Computed values

DFT-PBEsol run on nine-layer rhombohedral barium ruthenate, point defect Sn_Ru (site 2 of 2), site fraction 1/6 finished: substitution energy = -0.8 eV